1. Rb2NaRh3F12 [R-3m]: DFT (r2SCAN) energy separation between the two highest valence bands 0.00 eV
2. Ca2MgIr2In3 [Cm]: DFT (r2SCAN) L* (CIELAB colour) 77, CIELAB red-green coordinate a* 1, b* (CIELAB color) 4, C* value in CIELAB color space 4
3. Sc5Rh2Pt [I4/mcm]: DFT (r2SCAN) partial DOS of Sc 3d states at EF per eV and Sc atom 1.00, partial DOS of Rh 4d states at EF per eV and Rh atom 0.19, partial DOS of Pt 5d states at EF per eV and Pt atom 0.18
4. film of trigonal GeO2(10-11) on cubic C(110): r²SCAN+rVV10 d_min (film–substrate) 1.39 Å
5. Bi2ZnVO6 [Cm]: r²SCAN+U conduction-band density-of-states effective mass 0.38 m_e, Nc at 300 K 5.9e+18 cm^-3, ΔE to next CB (same spin) 0.66 eV, hole eff. mass 6.1 m_e, density of states effective mass of holes 8.9 m_e, hole effective density of states (Nv) at 300 K 6.6e+20 cm^-3
6. Rb2In2SnO6 [C2/m]: DFT (r2SCAN) electron occupation of the 5s subshell per tin atom 0.7, mean energy of the filled tin 5s states measured from the valence band edge -5.49 eV, electron occupation of the 5p subshell per tin atom 0.9, mean energy of the filled tin 5p states measured from the valence band edge -2.93 eV, electron occupation of the 2p subshell per oxygen atom 5.0, mean energy of the filled oxygen 2p states measured from the valence band edge -1.55 eV
7. half-Heusler TiPdSn: a photovoltaic cell's simulation (drift-diffusion, with HSE06's gap and AMSET on r²SCAN's bands) ηPV (638 nm laser illumination) 7.6 %, fill factor (FF) under a 638 nm laser 59 %, Isc per watt of incident laser power at 638 nm 514 mA/W, PV cell open circuit voltage under laser light (λ = 638 nm) 0.25 V
8. BaCa2AgF8 [P-1]: DFT (r2SCAN) largest phonon frequency in the Brillouin zone 475 cm^-1, maximum longitudinal phonon frequency at the Gamma point 475 cm^-1, average phonon frequency ⟨ω⟩ 221 cm^-1, Debye temperature ΘD based on the mean phonon frequency ⟨ω⟩ 424 K, largest gap in the vibrational density of states (VDOS) 0 cm^-1, zero-point vibrational energy (ZPVE) 41.1 meV atom⁻¹